Au1 Co2 S4 (space group Fd-3m), 197Au Mössbauer spectrum by r2SCAN -> Au quadrupole splitting 0.00 mm/s
Au1 Hf1 Ni4 (space group F-43m), 197Au Mössbauer spectrum by r2SCAN -> Au quadrupole splitting 0.00 mm/s